First-principles data

crystal & symmetry & case & functional & refractive index at 589 nm with excitons & measured \\
\hline
CdBrI & P6$_{3}$mc, no. 186 & under 4 GPa & HSE06+BSE & 2.495 & - \\
wurtzite AlP & P63mc & at 2 GPa & HSE06+BSE & 3.105 & AlP (zinc-blende, F-43m) at ambient pressure: refractive index = 2.99 (at 500 nm) \\